hexagonal zinc metatitanate by PET-OMat-S+D3(BJ) (machine-learned potential) → volume of the conventional unit cell (hexagonal axes) 314.0 Å³, number of formula units Z 6, volume per atom 10.47 Å³
NaInZr2O6 (R-3) by r2SCAN+rVV10 → cell volume V (hexagonal axes) 437.4 Å³, number of formula units Z 3
CoNi2Li (P4/mmm) by WC → conventional cell volume 44.24 Å³, number of atoms in the cell 4
Mg4Rh3Cu (I4/mmm) by r²SCAN → cell volume V (16 atoms) 236.1 Å³, volume per atom 14.76 Å³